Simulation summary

## triclinic HfZrO₄ (001) [baddeleyite (001)] on an orthorhombic TlF (100) substrate
r²SCAN+rVV10 results
work of separation: 0.51 J/m²
minimum distance across the interface d_min: 2.94 Å
interface dipole (ID): 1.03 eV

## TiNbCu₄Al₂ in P4/mmm, +2% biaxial strain in the (001) plane
r²SCAN results
density of states within about 0.4 eV of the Fermi energy: 0.514 states/eV per atom
spin polarization ratio near the Fermi energy: 6.46 %
largest local spin magnetic moment μ_spin: 0.698 Bohr magnetons
average in-plane stress (tensile positive): 2.648 GPa

## Au₆GaSi in P1̄
r²SCAN results
⟨V_Bader⟩(Au): 20.3 Å3
⟨V_Bader⟩(Ga): 13.2 Å3
⟨V_Bader⟩(Si): 11.5 Å3

## Sn₂F₃Br in Cmcm
r²SCAN results
formation energy: -2.05 eV/atom